First-principles data

Within OFR2, InSc2Se in R-3m is found to have a calculated VBM–CBM gap of 0.00 eV. K4NdDy3Te8 in R-3m was studied in r²SCAN+rVV10 shifted to the HSE06 gap (remark: 4f levels left out), where its calculated onset–gap separation (E_onset − E_gap) equals 0.87 eV, its threshold energy for direct absorption of 10 per micrometer equals 2.86 eV, its α_dir(589 nm) equals 0.079 per μm and its theoretical maximum power conversion efficiency of a 0.5 μm thick solar cell from direct absorption equals 7.7 %. Within MACE-MPA-0+D3(BJ) (machine-learned potential), AlScGe2O7 in C2 is found to have a softest optical mode frequency at q = 0 (negative if unstable) of 43.68 1/cm. Zr3Li14K2O14 in Immm was studied in r²SCAN shifted to the HSE06 gap, where its refractive index in the long-wavelength limit equals 1.76, its high-frequency dielectric constant equals 3.11, its optical constant n at 589 nm equals 1.79, its Δn(λ → ∞) equals 0.009, its optical birefringence at 589 nm equals 0.010 and its Abbe value equals 43.